Simulation summary

When a (331) slab of G-phase Zr6Co7Al16 is calculated with r2SCAN, the E_surf is 2.10 J/m².
When the NaScO2(0001) [R-3m]/Al4SiC4(10-10) [P6_3mc] heterojunction is calculated with r2SCAN+rVV10 with HSE06 band edges, the valence band offset ΔE_v (positive if lower in the substrate) is -1.25 eV and the conduction band offset ΔE_c (positive if lower in the substrate) is 2.60 eV.